| Compound | Symmetry | Case | Functional | Remark | Result |
|---|---|---|---|---|---|
| CdZnSeS | No. 156 | holes | r2SCAN + spin-orbit coupling | The undoped crystal's own electrons and holes change the coefficient by 10 μV/K or more up to 10¹⁸ per cm³ at 900 K, and the second set's often at heavier doping and lower temperature too. Those values hang on the gap, and on giving electrons and holes the same relaxation time. r2SCAN usually makes a gap too narrow. HSE06 gives these bands a gap of 1.53 eV | Seebeck coefficient α for a doping density of 1e+18/cm³ at 300 K 443 uV/K; Seebeck coefficient α for a doping density of 1e+19/cm³ at 300 K 253 uV/K; Seebeck coefficient α for a doping density of 1e+20/cm³ at 300 K 111 uV/K; Seebeck coefficient α for a doping density of 1e+21/cm³ at 300 K 49 uV/K |
| SrIn₂H₂ | No. 164 | - | r²SCAN | - | calculated E_gap 0.00 eV |
| Sc₅Zn₃ | No. 123 | - | r²SCAN | - | logarithmic derivative of the magnetic moment with respect to volume -0.32; bulk modulus 71.5 GPa |
| KAuH | No. 12 | - | r²SCAN | - | ΔE(VB1–VB2) 1.87 eV |
| ZnTiV(PO4)3 | Cc | - | r2SCAN+U | - | number of 3p electrons per phosphorus atom in filled states 1.0; occupied P 3p band centre relative to the VBM -7.14 eV; number of 2p electrons per oxygen atom in filled states 5.0; occupied O 2p band centre relative to the VBM -4.92 eV |
| ScAgSi₂ | No. 129 | - | r²SCAN | - | K0 94 GPa |
| CaF₂ | No. 225 | V(F)-V(F) complex | r²SCAN | at or just beyond a band edge in HSE06 | (-1/-2) CTL above the VBM 8.52 eV |
| delafossite CuInO₂ | No. 166 | shear strain of +1.12% between the [0001] and [11-20] directions | PET-OMat-S+D3(BJ) (machine-learned potential) | - | ΔE vs. the undeformed cell 0.100 meV atom⁻¹; shearing stress 0.221 GPa |
| BaPdP2O7 | Pnma | - | the Bethe-Salpeter equation (on r2SCAN's bands) | - | lowest singlet exciton binding energy from the Bethe–Salpeter equation 2.253 eV; energy of the first non-dark singlet exciton relative to the lowest singlet 1454 meV; E(S1) − E(T1) 858.8 meV |
| MgPt₇Sb₂ | No. 139 | - | r²SCAN | - | hyperbolic bandwidth 0.00 eV; absorptive part ε2 of the interband dielectric function averaged from 800 to 2500 nm 36 |
| ScCu₄In | No. 216 | uniaxial strain ε = +0.8% along [001] | r²SCAN | - | volume per atom 14.4 Å³/atom |
| fcc nickel(111)/trigonal hafnium disulfide (0001) interface | - | - | r2SCAN+rVV10 | - | shortest interfacial contact distance 2.10 angstrom; interface dipole barrier -0.17 eV |